Simulation summary

Formula; Symmetry; Method; Result
InSnF3; Cm; r2SCAN+rVV10 and r2SCAN; elastic constant C46 -8.0 GPa
NaLa(CO3)2; Pmc21; r2SCAN meta-GGA; "elastic constant C11 169 GPa; elastic constant C12 29.2 GPa; elastic constant C13 59.1 GPa; elastic constant C22 131 GPa; elastic constant C23 55.4 GPa; elastic constant C33 105 GPa"
HfFe4Al; F-43m; r2SCAN meta-GGA; "elastic constant C11 215 GPa; elastic constant C12 95.9 GPa; elastic constant C44 97.3 GPa"
Y2NiIn8; P4/mmm; r2SCAN meta-GGA; "elastic constant C11 116 GPa; elastic constant C12 40.0 GPa; elastic constant C13 46.3 GPa; elastic constant C33 113 GPa; elastic constant C44 23.6 GPa; elastic constant C66 36.5 GPa"
FeNiSi₂; Cm, No. 8; r2SCAN meta-GGA; "elastic constant C44 96.9 GPa; elastic constant C55 154 GPa; elastic constant C66 142 GPa; elastic constant C15 -27.7 GPa; elastic constant C25 5.6 GPa; elastic constant C35 -27.3 GPa"
ZrRhIrSn; I4̄m2, No. 119; r2SCAN meta-GGA; "elastic constant C11 266 GPa; elastic constant C12 172 GPa; elastic constant C13 159 GPa; elastic constant C33 319 GPa; elastic constant C44 73.2 GPa; elastic constant C66 145 GPa"
LiTiO(PO4); P-1; r2SCAN meta-GGA; "elastic constant C24 -11.0 GPa; elastic constant C25 -5.6 GPa; elastic constant C26 7.1 GPa; elastic constant C34 -9.0 GPa; elastic constant C35 5.2 GPa; elastic constant C36 2.1 GPa"
Sc₆P₃TeS₂; C2/m, No. 12; r2SCAN meta-GGA; "elastic constant C11 198 GPa; elastic constant C12 35.3 GPa; elastic constant C13 41.2 GPa; elastic constant C22 178 GPa; elastic constant C23 68.9 GPa; elastic constant C33 172 GPa"
BaSc2F8; C2; r2SCAN meta-GGA; "elastic constant C44 34.6 GPa; elastic constant C55 23.9 GPa; elastic constant C66 27.5 GPa; elastic constant C15 -14.5 GPa; elastic constant C25 -6.7 GPa; elastic constant C35 7.3 GPa"
YFe₂C₂; I4/mmm, No. 139; r2SCAN meta-GGA; "elastic constant C11 351 GPa; elastic constant C12 95.5 GPa; elastic constant C13 120 GPa; elastic constant C33 240 GPa; elastic constant C44 63.4 GPa; elastic constant C66 183 GPa"
YSnO₂N; P6₃cm, No. 185; r2SCAN meta-GGA; "elastic constant C11 269 GPa; elastic constant C12 124 GPa; elastic constant C13 115 GPa; elastic constant C33 291 GPa; elastic constant C44 97.1 GPa"
Nb₂C; P3̄m1, No. 164; r2SCAN meta-GGA; "elastic constant C11 428 GPa; elastic constant C12 150 GPa; elastic constant C13 122 GPa; elastic constant C33 436 GPa; elastic constant C44 69.9 GPa; elastic constant C14 -43.5 GPa"
NaVO₂; C2/m, No. 12; r2SCAN+U; "elastic constant C11 232 GPa; elastic constant C12 67.0 GPa; elastic constant C13 68.0 GPa; elastic constant C22 323 GPa; elastic constant C23 51.9 GPa; elastic constant C33 223 GPa"
BaLaMnTe₄; P2₁/m, No. 11; r2SCAN+rVV10; elastic constant C46 -1.9 GPa
BaMgInGa₂; I4̄m2, No. 119; r2SCAN meta-GGA; "elastic constant C11 88.8 GPa; elastic constant C12 22.7 GPa; elastic constant C13 26.7 GPa; elastic constant C33 82.2 GPa; elastic constant C44 46.5 GPa; elastic constant C66 34.4 GPa"
TlHg₅Cl₁₁; C2/m, No. 12; r2SCAN+rVV10; "elastic constant C11 28.4 GPa; elastic constant C12 12.4 GPa; elastic constant C13 14.0 GPa; elastic constant C22 28.4 GPa; elastic constant C23 9.5 GPa; elastic constant C33 40.9 GPa"